First-principles data

When MnRb2Cl5 [P4/mmm, no. 123] is calculated with r2SCANh, the cell volume V is 244.3 Å³ and the number of atoms in the cell is 8.
When SnTi2Sr3O9 [P4/mmm, no. 123] is calculated with PBE, the unit cell volume (15 atoms) is 192.1 Å³ and the volume per atom is 12.81 Å³.